Formula & Space group & Case & Theory & Remark & Result \\
\hline
V₃Pd₂ & I4/mmm, No. 139 & using the V₃Au₂ cell parameters & PET-OMat-S (machine-learned potential) & without LO-TO splitting & ω_max(Γ) 292 cm-1 \\
CsCrTe₂ & R3m, No. 160 & biaxially strained by +1% in the (0001) plane & r²SCAN & - & volume per atom 33.5 Å^3/atom \\